Computed values

Fe$_{17}$N$_{3}$Nd$_{2}$ in R$\bar{3}$m was studied in r2SCAN, where its unit cell volume (hexagonal axes, 66 atoms) equals 844.8 Å³ and its volume per atom equals 12.80 Å³.

RuFeP4 in P2/m was studied in HSE06, where its unit cell volume equals 80.03 Å³ and its number of atoms in the cell equals 6.

Within r2SCAN+rVV10, BCCeCsO$_{6}$ in Cc is found to have a unit cell volume (40 atoms) of 606.0 Å³.

MgCdS2 in Cm was studied in r2SCAN, where its unit cell volume equals 767.6 Å³, its number of atoms in the cell equals 32 and its volume per atom equals 23.99 Å³.

Within r2SCAN, CLu$_{5}$Si$_{3}$ in P6$_{3}$/mcm is found to have a unit cell volume (18 atoms) of 360.7 Å³ and a volume per atom of 20.04 Å³.

N$_{2}$WZn in P6$_{3}$/mmc was studied in HSE06, where its unit cell volume (Z = 2) equals 78.09 Å³ and its volume per atom equals 9.761 Å³.

Within LDA, AlNbO$_{4}$ in P2/c is found to have a unit cell volume (Z = 2) of 118.9 Å³ and a volume per atom of 9.909 Å³.

AlO$_{6}$Sb$_{2}$Ti in Pmm2 was studied in PBE, where its unit cell volume (10 atoms) equals 127.0 Å³.

Cd3SSe2 in Immm was studied in PET-MAD-S 1.6 (machine-learned potential), where its unit cell volume (12 atoms) equals 264.0 Å³.

Within MACE-MPA-0 (machine-learned potential), AgCu$_{4}$Ni$_{5}$Sn$_{2}$ in Cm is found to have a unit cell volume of 320.4 Å³, a number of formula units Z of 2 and a volume per atom of 13.35 Å³.

Within PBEsol, Al$_{2}$Fe$_{3}$Ge in P6$_{3}$/mmc is found to have a unit cell volume of 149.6 Å³ and a number of formula units Z of 2.

CuScTe$_{2}$ in P$\bar{4}$2$_{1}$m was studied in r2SCAN, where its unit cell volume equals 201.4 Å³ and its number of formula units Z equals 2.

Sr4ZnSi3 in Pmm2 was studied in r2SCAN, where its unit cell volume (Z = 1) equals 230.4 Å³ and its volume per atom equals 28.80 Å³.

Within GFN1-xTB (tight binding), Ge$_{7}$Si in Amm2 is found to have a unit cell volume of 384.8 Å³ and a number of formula units Z of 2.

Within PBEsol, SSe$_{2}$Zn$_{3}$ in R3 is found to have a unit cell volume (hexagonal axes, 36 atoms) of 767.7 Å³.

Within PBEsol, CCuHf$_{2}$ in P6$_{3}$/mmc is found to have a unit cell volume (8 atoms) of 120.1 Å³.